Calculated properties

Crystal, Space group, Method, Principal EFG component V_zz at the C site [×10²¹ V/m²], Asymmetry parameter η of the C EFG tensor
tricobalt carbide, Pnma, r²SCAN, 0.91, 0.78